monoclinic Rb2IrCl4F2 [C2/m, no. 12] by r2SCAN+rVV10 → hole eff. mass (b direction) 4.3 m_e, effective mass of holes at 12° to the a-axis 4.8 m_e, effective mass of holes at 12° to the ab-plane normal 11 m_e
monoclinic CeAgF5 [C2/c, no. 15] by r2SCAN → effective mass of holes at 4° to the bc-plane normal 6.9 m_e, effective mass of holes at 4° to the c-axis 18 m_e